Computed values

- MgSnS2 in I-42d, no. 122: PBEsol volume 27.2 A^3/atom
- SnIrBr5 in Pnma, no spin: r²SCAN volume 36.5 A^3/atom
- Y2NF in R-3m, no. 166: r²SCAN volume 15.4 A^3/atom
- Al5AsSb4 in Cm, no. 8: PET-MAD-S 1.6+D3(BJ) (machine-learned potential) volume 27.7 A^3/atom